Simulation summary

* tetragonal Mo-Rh-Zn compound MoRh2Zn [P4/mmm]: HSE06 unit cell volume 55.31 Å³, number of formula units Z 1
* orthorhombic HgNa2Br3Cl [Amm2]: PET-OMAD-S+D3(BJ) (machine-learned potential) unit cell volume (Z = 2) 368.2 Å³, volume per atom 26.30 Å³
* cubic LiVRuSi (lithium vanadium ruthenium silicide) [F-43m]: PET-OMat-S (machine-learned potential) unit cell volume (Z = 4) 200.4 Å³
* Ni3InH [P63/mmc]: r2SCAN unit cell volume (10 atoms) 104.2 Å³
* rhombohedral TiTaCuC (titanium tantalum copper carbide) [R3m]: r2SCAN unit cell volume (hexagonal axes, Z = 3) 160.8 Å³
* Cs4MgAl6F24 [R-3m]: r2SCAN+rVV10 unit cell volume (hexagonal axes) 1504 Å³, number of formula units Z 3
* tetragonal HfAgBaNaS4 [I-4]: HSE06 unit cell volume (Z = 2) 416.0 Å³
* K2TlPuO6 [Fm-3m]: r2SCAN unit cell volume (40 atoms) 606.0 Å³
* monoclinic C7Si5 [Pm]: PET-MAD-S 1.6 (machine-learned potential) unit cell volume 112.0 Å³, number of atoms in the cell 12
* tetragonal Ti-Rh-In compound Ti2Rh2In [P4/mbm]: PBEsol unit cell volume (10 atoms) 159.4 Å³, volume per atom 15.94 Å³
* monoclinic CaTm2Se4 (calcium thulium selenide) [P2/m]: HSE06 unit cell volume (7 atoms) 193.7 Å³
* rhombohedral Au-In-Bi compound Au4InBi [R3]: PET-OMat-S+D3(BJ) (machine-learned potential) unit cell volume (hexagonal axes) 366.9 Å³, number of formula units Z 3, volume per atom 20.38 Å³
* tetragonal TmTiGe (thulium titanium germanide) [P4/nmm]: r2SCAN unit cell volume 121.6 Å³, number of atoms in the cell 6
* tetragonal MgCu2SnSe4 (magnesium copper tin selenide) [P-42m]: PET-OMat-S (machine-learned potential) unit cell volume (8 atoms) 197.4 Å³
* tetragonal Ca2Ga7Ge (calcium gallium germanide) [P4mm]: r2SCAN unit cell volume 201.8 Å³, number of formula units Z 1, volume per atom 20.18 Å³
* monoclinic Ba-Ag-In compound Ba4Ag3In [Pm]: r2SCAN unit cell volume (Z = 1) 299.5 Å³